1. tavorite LiFeSO4F [P-1], neutral Fe vacancy (site 1 of 2), 32-atom cell, from the pure elements: GGA-PBEsol E_f -0.25 eV
2. In₅AlAs₂Sb₄ [No. 1], neutral As on the Sb site (AsSb) (site 4 of 4), relative to the pure elements, supercell of 36 atoms: GGA-PBEsol E_f -0.27 eV